Computed values

rSCAN predicts that Mg<sub>2</sub>In in No. 139 has a ⟨v<sub>F</sub>⟩ of 11.98 10⁵ m/s. BEEF-vdW predicts that In<sub>3</sub>Ge in No. 139 (in the In<sub>3</sub>Sn lattice) has a ⟨v<sub>F</sub>⟩ of 9.178 10⁵ m/s. DFT-LDA gives WPt<sub>2</sub>In in No. 123 (remark: doubtful) a ⟨v<sub>F</sub>⟩ of 4.130 10⁵ m/s. LDA (VWN) predicts that MgZr<sub>3</sub> in No. 25 has a ⟨v<sub>F</sub>⟩ of 2.010 10⁵ m/s.